{"compound": "triclinic MgInO(PO4)", "space_group": "P-1", "method": "r²SCAN+rVV10", "volume of the conventional unit cell (Z = 4) [Å³]": 363.5, "volume per atom [Å³]": 11.36}
{"compound": "AgInBi", "space_group": "F-43m", "method": "PET-OMAD-S (machine-learned potential)", "volume of the conventional unit cell (12 atoms) [Å³]": 312.1}